According to PET-OMAD-S (machine-learned potential), rhombohedral ordered Cd<sub>0.5</sub>Hg<sub>0.5</sub>Se<sub>0.5</sub>Te<sub>0.5</sub> (space group R3m) has a volume of 31.4 Å3/atom.